r²SCAN run on BaAl₂ZrO₆ [R3̄, No. 148] finished: energy at which optical absorption first reaches 10 per micrometre = 5.474 eV, reflectance R at λ = 589 nm = 8.673 %, 589 nm refractive index = 1.835, extinction coefficient κ (λ = 589 nm) = 0.000, 193 nm refractive index = 1.947, extinction coefficient κ (λ = 193 nm) = 0.598
DD-r2SCANH run on Föppl-structure LiO, uniaxial [11̄00] strain of +0.75% finished: energy at which optical absorption first reaches 10 per micrometre = 7.476 eV, reflectance R at λ = 589 nm = 4.904 %, 589 nm refractive index = 1.569, extinction coefficient κ (λ = 589 nm) = 0.000, 193 nm refractive index = 1.744, extinction coefficient κ (λ = 193 nm) = 0.001